## ZnAlAsSe (R3m)
r2SCAN+rVV10 results
unit cell volume (hexagonal axes, 24 atoms): 542.2 Å³

## C6H8CoO4 (C2/c)
r2SCAN+rVV10 results
cell volume: 674.9 Å³
number of atoms in the cell: 76

## PdPS (Pbcn)
PET-MAD-S 1.6+D3(BJ) (machine-learned potential) results
conventional cell volume (24 atoms): 432.8 Å³
volume per atom: 18.03 Å³

## MoSSe (Cm)
GFN1-xTB (tight binding) results
remark: doubtful: it relaxed to a cell whose proportions differ from the given one's by over 8%
cell volume (12 atoms): 226.1 Å³

## cesium palladium hydride (Cs3PdH3) (P4/mmm)
r²SCAN results
cell volume V (7 atoms): 202.2 Å³

## MoRu7 (P-6m2)
r²SCAN results
unit cell volume: 109.8 Å³
number of atoms in the cell: 8

## YCsTe3O8 (R-3)
revTPSS results
unit cell volume (hexagonal axes): 1356 Å³
number of atoms in the cell: 78

## intermetallic MgNi2In4 (R-3m)
r²SCAN results
cell volume (hexagonal axes): 435.3 Å³
number of formula units Z: 3

## zinc-blende SnGe
PET-MAD-S 1.6 (machine-learned potential) results
unit cell volume: 232.6 Å³
number of formula units Z: 4

## SrSiTeO6 (P312)
HSE06+D3 results
unit cell volume (Z = 1): 112.1 Å³

## InThMo2N5 (P3)
r²SCAN results
volume of the unit cell (63 atoms): 798.2 Å³
volume per atom: 12.67 Å³

## potassium indium bromide (K3InBr4) (I4/mmm)
HSE results
unit cell volume (16 atoms): 594.2 Å³